Computed values

Calculations on TaMoIr2Co4 [Cmmm] (+1.5% uniaxial strain along [001]) with DFT-PBEsol yield a distance from Co to its farthest first-shell neighbor of 2.631 Å and an average lateral strain of -0.484 %.